r2SCAN run on Sr2PdIrO6 (space group No. 12) finished: shear modulus G = 40.1 GPa, modulus of elasticity = 109 GPa, Poisson's ratio σ = 0.36, density ρ = 7.00 g/cm3, K = 119 GPa, universal anisotropy index A^U = 3.2